First-principles data

crystal & symmetry & case & theory & energy relative to the Cm order with 42% unlike pairs [meV/atom] \\
\hline
C4 Ge1 Si3 & Cm, monoclinic & Cm ordering, 38% unlike pairs & DFT-r2SCAN & -2.440 \\